formula  space group  case  theory  remark  result
SrCaF4  R-3m  electrons  r2SCAN + spin-orbit coupling  -  S at carrier concentration 1e+18 cm⁻³ and T = 900 K -558 μV/K; S at carrier concentration 1e+19 cm⁻³ and T = 900 K -361 μV/K; S at carrier concentration 1e+20 cm⁻³ and T = 900 K -175 μV/K
Ag$_{2}$Se$_{4}$SnSr  I222  n-type conduction  HSE06 + spin-orbit coupling  -  S at carrier concentration 1e+18 cm⁻³ and T = 900 K -333 μV/K; S at carrier concentration 1e+19 cm⁻³ and T = 900 K -289 μV/K; S at carrier concentration 1e+20 cm⁻³ and T = 900 K -140 μV/K; S at carrier concentration 1e+21 cm⁻³ and T = 900 K -86 μV/K
BiGeF7  P21  holes  HSE06 + spin-orbit coupling  -  S at carrier concentration 1e+18 cm⁻³ and T = 900 K 685 μV/K; S at carrier concentration 1e+19 cm⁻³ and T = 900 K 487 μV/K; S at carrier concentration 1e+20 cm⁻³ and T = 900 K 292 μV/K; S at carrier concentration 1e+21 cm⁻³ and T = 900 K 121 μV/K
N$_{2}$STe$_{2}$Y$_{4}$  C2/m  p-type conduction  r2SCAN + spin-orbit coupling  The undoped crystal's own electrons and holes change the coefficient by 10 μV/K or more up to 10¹⁸ per cm³ at 900 K, and the second set's often at heavier doping and lower temperature too. Those values hang on the gap, and on giving electrons and holes the same relaxation time. r2SCAN usually makes a gap too narrow. HSE06 gives these bands a gap of 1.51 eV  S at carrier concentration 1e+18 cm⁻³ and T = 900 K 610 μV/K; S at carrier concentration 1e+19 cm⁻³ and T = 900 K 445 μV/K; S at carrier concentration 1e+20 cm⁻³ and T = 900 K 255 μV/K; S at carrier concentration 1e+21 cm⁻³ and T = 900 K 114 μV/K